DFT results

A neutral Y vacancy (V$_\text{Y}$) (next to 3 Sb and 3 Te) in rhombohedral Y$_8$Sb$_3$PTe$_4$ (space group R$\bar{3}$m, rhombohedral) (32-atom supercell) was studied in r2SCAN+SOC, where its average DOS within approximately ±0.4 eV of the Fermi level equals 0.332 states/eV per atom.